We ran r2SCAN on BaAg2GaS4 (I222) and found that its permittivity at 633 nm (ε1) is 4.1 and its permittivity at 633 nm (ε2) is 2.0.

We ran r2SCAN+rVV10 on Au2O7Te2 (Pba2, #32) and found that its electron mass (along b) is 0.58 m_e, its electron mass (along a) is 0.98 m_e and its electron mass (along c) is 1.4 m_e.

When GdSc4Fe5 intermetallic (P4/m, #83) (double counting: fixed, bands: r2scan, kelvin: 600) is calculated with r2SCAN+DMFT at 600 K with a fixed double counting, paramagnetic, the paramagnet's gap by DMFT is 0.0 eV, the paramagnet's largest lasting local moment along one axis by DMFT is 1.00 μB and the largest instantaneous local moment along one axis by DMFT is 1.96 μB.

When La2NiGeO6 (P21/c) is calculated with HSE06, the calculated band gap is 4.76 eV.

When HfZr4Ag intermetallic (P4/mmm, #123) is calculated with r2SCAN, the interband ε2 (0.5 eV) is 92, the interband ε2 (0.75 eV) is 61, the interband ε2 (1 eV) is 42, the interband ε2 (1.25 eV) is 34, the interband ε2 (1.5 eV) is 29 and the interband ε2 (2 eV) is 21.

We ran r2SCAN on strontium lanthanum germanide (SrLaGe2) (Pmc21, #26) and found that its shear modulus is 36.8 GPa, its Young's modulus is 89.6 GPa, its Poisson ratio is 0.22, its density is 5.58 g/cm³, its hydrostatic bulk modulus is 52.5 GPa and its universal anisotropy index is 0.21.

When Ta4Nb4W intermetallic (I4/mmm, #139) is calculated with r2SCAN, the width of hyperbolic range is 0.00 eV and the mean interband ε2 from 800 to 2500 nm is 31.

When AlBe3PSe3 (Pmc21, #26) is calculated with HSE06, the formation energy is -0.85 eV/atom.

When C2GaPV4 (P-6m2, #187) is calculated with r2SCAN, the reflectance (450 nm) is 47 %, the reflectance (550 nm) is 53 %, the reflectance (633 nm) is 51 % and the reflectance (650 nm) is 50 %.

We ran r2SCAN on silver iridium sulfide (AgIr5S8) (F-43m, #216) and found that its electrons per atom (filled shells, Ag 4d) is 9.7, its band centre from the Fermi level (filled shells, Ag 4d) is -4.32 eV, its electrons per atom (filled shells, Ir 5d) is 7.6, its band centre from the Fermi level (filled shells, Ir 5d) is -3.10 eV, its electrons per atom (filled shells, S 3p) is 4.4 and its band centre from the Fermi level (filled shells, S 3p) is -4.84 eV.

When As2Ca3PS3Y3 (Cm, #8) is calculated with HSE06 (remark: doubtful), the electron effective mass is 0.30 m_e.

We ran r2SCAN on PSSc (P4/nmm, #129) and found that its interband ε2 (0.5 eV) is 3.0, its interband ε2 (0.75 eV) is 4.5, its interband ε2 (1 eV) is 2.4, its interband ε2 (1.25 eV) is 2.6, its interband ε2 (1.5 eV) is 2.5 and its interband ε2 (2 eV) is 16.

When CaRh2Ga3 (Cmcm) is calculated with r2SCAN, the field gradient Vzz (Ca) is -2.01 ×10²¹ V/m², the field gradient's asymmetry (Ca) is 0.56, the quadrupole coupling size (Ca) is 1.99 MHz, the highest NQR line (Ca) is 0.412 MHz, the field gradient Vzz (Rh) is -6.67 ×10²¹ V/m² and the field gradient's asymmetry (Rh) is 0.45.

We ran HSE06 on strontium vanadium oxide (SrV6O11) (Cc, #9) and found that its calculated band gap is 1.47 eV.

We ran r2SCAN with HSE06 band edges on interstitial H in SrGa2Si2O8 (P21/c) (in the growth that favours it most) and found that its formation energy with Fermi level in mid gap is 0.79 eV.

We ran HSE06 on CoSbTe (Pmn21, #31) and found that its calculated band gap with spin-orbit coupling is 0.00 eV.

When the cubic MgS(100)/cubic InP(100) interface is calculated with r2SCAN+rVV10 with HSE06 band edges, the valence offset (film less substrate) is -1.54 eV and the conduction offset (film less substrate) is 0.911 eV.

We ran HSE06+D3 on H6O2ICl (R3m) (-3% biaxial strain in the (0001) plane, other dimensions held) (remark: without LO-TO splitting) and found that its highest zone-center phonon is 3105 cm-1.

When La3Y12Sc intermetallic (P4/mmm, #123) is calculated with r2SCAN, the formation energy is 0.04 eV/atom.

We ran HSE06 on AsB4N2P (P3m1, #156) (P = 6 GPa) and found that its lowest optical phonon at the zone centre (negative if imaginary) is 136.0 cm⁻¹.

When Mg3YCu8 intermetallic (Cm, #8) is calculated with HSE06, the density of states within about 0.4 eV of the Fermi level is 0.384 states/eV per atom.

When Hf2SSeSnTe4 (P1, #1) is calculated with r2SCAN+D3(BJ) (remark: doubtful: it relaxed to a cell whose proportions differ from the given one's by over 8%), the formation energy is -0.85 eV/atom.

When KSe4TeTl (Cm, #8) (biaxially strained by +1.6% in the (001) plane) is calculated with HSE06, the calculated smallest direct gap is 1.569 eV.

When copper indium chloride (CuInCl4) (I-4, #82) is calculated with r2SCAN+rVV10, the band centre from the valence band top (filled shells, Cl 3p) is -3.85 eV.